Ti3Ru3AsP2 (P3); PBEsol with the coupling to phonons; Sommerfeld coefficient γ 50.43 mJ/(mol K²)
Li2AlB2 (R-3m); PBEsol with the coupling to phonons; Sommerfeld coefficient γ 5.01 mJ/(mol K²)
ScBeB2 (Cmcm); PBEsol with the coupling to phonons; Sommerfeld coefficient γ 2.36 mJ/(mol K²)